Calculated properties

triclinic Sr5GeAs2 (space group #2) by HSE06 → E_form -0.99 eV/atom
hexagonal In2Zn2O5 (space group #194) by r2SCAN → E_form -1.66 eV/atom
monoclinic Pd2Ca2P (space group #15) by r2SCAN → E_form -0.89 eV/atom
orthorhombic CrCo2S4 (space group #74) by r2SCAN → E_form -0.70 eV/atom
tetragonal Ru5Zr2HfB2 (space group #127) by r2SCAN → E_form -0.71 eV/atom
cubic MnSTe (space group #216) by LDA (remark: doubtful: it includes the strain energy of another functional's geometry) → E_form -0.60 eV/atom
trigonal Pt2ZrS3Se3 (space group #156) by HSE06+D3(BJ) → E_form -0.88 eV/atom
NbW2Re4 (space group I4mm) by PET-MAD-S 1.6 (machine-learned potential) → E_form 0.05 eV/atom